N12 predicts that hexagonal WSi2 (P6222) (+1.6% uniaxial strain along [11-20]) has an energy relative to the unstrained cell of 3.573 meV/atom and a uniaxial stress, positive in tension of 5.497 GPa.
r²SCAN gives ordered AlAs0.5Sb0.5 (P3m1, No. 156) (ε_biax = -1% in the (0001) plane) an energy relative to the unstrained cell of 2.405 meV/atom and a mean in-plane stress, positive in tension of -1.498 GPa.
PET-OMat-S (machine-learned potential) predicts that ordered In0.5Al0.5P0.75Sb0.25 (R3m, No. 160) (ε_biax = +2% in the (11-20) plane) has an energy relative to the unstrained cell of 7.412 meV/atom and a mean in-plane stress, positive in tension of 2.285 GPa.
PET-OMat-S+D3(BJ) (machine-learned potential) predicts that ordered Mg0.5Hg0.5Te (P-4m2, No. 115) (biaxially strained by +1% in the (001) plane, cell otherwise fixed) has an energy relative to the unstrained cell of 1.679 meV/atom and a mean in-plane stress, positive in tension of 0.780 GPa.
PBEsol gives BaB2HfO6 (R-3, No. 148) (+2% uniaxial deformation along [11-20], cell otherwise fixed) an energy relative to the unstrained cell of 3.834 meV/atom and a uniaxial stress, positive in tension of 4.709 GPa.
MACE-MPA-0 (machine-learned potential) gives CsCl-type RuTi (+0.75% [111] uniaxial strain) an energy relative to the unstrained cell of 0.548 meV/atom and a uniaxial stress, positive in tension of 1.595 GPa.
EAM (force field) gives AgTi2 (I4/mmm, No. 139) (+2% uniaxial deformation along [100], cell otherwise fixed) an energy relative to the unstrained cell of 3.334 meV/atom and a uniaxial stress, positive in tension of 2.787 GPa.
Stillinger-Weber (force field) predicts that ordered Cd0.4Hg0.4Zn0.2Se (Cm, No. 8) (ε_biax = -0.75% in the (001) plane) has an energy relative to the unstrained cell of 0.859 meV/atom and a mean in-plane stress, positive in tension of -0.696 GPa.
PET-OMAD-S (machine-learned potential) gives Ag2SrSeTe (P3m1, No. 156) (ε_biax = -1.5% in the (10-10) plane) an energy relative to the unstrained cell of 2.702 meV/atom and a mean in-plane stress, positive in tension of -1.117 GPa.
r²SCAN predicts that USiS (P4/nmm) (+2.4% biaxial strain in the (001) plane) (remark: doubtful) has an energy relative to the unstrained cell of 15.94 meV/atom and a mean in-plane stress, positive in tension of 5.186 GPa.
MACE-MPA-0 (machine-learned potential) gives Ga4CaO7 (C2/c, No. 15) (+1.6% [100] uniaxial strain) an energy relative to the unstrained cell of 0.985 meV/atom and a uniaxial stress, positive in tension of 1.422 GPa.
SevenNet-0 (machine-learned potential) gives Li7TaO6 (R3) (-1.5% biaxial strain in the (11-20) plane) an energy relative to the unstrained cell of 2.149 meV/atom and a mean in-plane stress, positive in tension of -2.413 GPa.
LDA gives zinc oxide (ZnO) (F-43m, No. 216) (-1.6% [110] uniaxial strain) an energy relative to the unstrained cell of 1.060 meV/atom and a uniaxial stress, positive in tension of -1.837 GPa.
PBEsol predicts that IrSr2H5 (I4mm, No. 107) (+3.6% [001] uniaxial strain) has an energy relative to the unstrained cell of 4.062 meV/atom and a uniaxial stress, positive in tension of 2.945 GPa.
WC predicts that ordered Mg0.25Cd0.75Te (Pmm2, No. 25) (strained +3.6% in shear between [001] and [010]) has an energy relative to the unstrained cell of 2.436 meV/atom and a shear stress of 0.620 GPa.
MACE-MPA-0 (machine-learned potential) gives Tl6Co5Mn (Cmmm, No. 65) (ε_biax = +1% in the (001) plane) an energy relative to the unstrained cell of 0.740 meV/atom and a mean in-plane stress, positive in tension of 0.692 GPa.
EAM (force field) predicts that Al8PtCoMo2 (R3, No. 146) (biaxially strained by -4.5% in the (10-10) plane, cell otherwise fixed) (remark: doubtful: it relaxed to a cell whose proportions differ from the given one's by over 8%) has an energy relative to the unstrained cell of 45.88 meV/atom and a mean in-plane stress, positive in tension of -11.80 GPa.
PBEsol predicts that ordered Cd0.25Zn0.75WO4 (P2, No. 3) (ε_biax = +2% in the (100) plane) has an energy relative to the unstrained cell of 4.855 meV/atom and a mean in-plane stress, positive in tension of 3.120 GPa.
r²SCAN predicts that ordered Mg0.5Zn0.5S0.75Te0.25 (R3m, No. 160) (ε_biax = +1.5% in the (0001) plane) has an energy relative to the unstrained cell of 3.579 meV/atom and a mean in-plane stress, positive in tension of 1.595 GPa.
PBEsol gives wurtzite cadmium telluride (P63mc, No. 186) (biaxially strained by +3% in the (11-20) plane, cell otherwise fixed) an energy relative to the unstrained cell of 16.72 meV/atom and a mean in-plane stress, positive in tension of 2.450 GPa.
PBEsol gives Sn2Ge5Se7 (R-3m, No. 166) (biaxially strained by +3% in the (0001) plane, cell otherwise fixed) an energy relative to the unstrained cell of 16.54 meV/atom and a mean in-plane stress, positive in tension of 3.744 GPa.
LDA gives ordered In0.5Ga0.5P (P3m1, No. 156) (-2.25% [1-100] uniaxial strain) an energy relative to the unstrained cell of 3.955 meV/atom and a uniaxial stress, positive in tension of -2.489 GPa.
PBEsol gives HfCoGe (Pnma) (+2.4% biaxial strain in the (001) plane) an energy relative to the unstrained cell of 13.07 meV/atom and a mean in-plane stress, positive in tension of 5.711 GPa.
SevenNet-l3i5 (machine-learned potential) gives PtLaGe2 (Cmcm, No. 63) (+3.6% uniaxial deformation along [010], cell otherwise fixed) an energy relative to the unstrained cell of 11.54 meV/atom and a uniaxial stress, positive in tension of 4.627 GPa.